compound & space group & system & method & average lattice thermal conductivity at 300 K [W/m-K] & κ$_{lat}$ ⊥ c at 300 K [W/m-K] & c-axis component of the lattice thermal conductivity tensor at 300 K [W/m-K] & Tr(κ$_L$)/3 at 300 K with zero isotopic mass variance [W/m-K] \\
\hline
MgZnSSe & P3m1 & at 1.5 GPa & PET-MAD-S 1.6+D3(BJ) (machine-learned potential) & 13.77 & 14.50 & 12.30 & 14.85 \\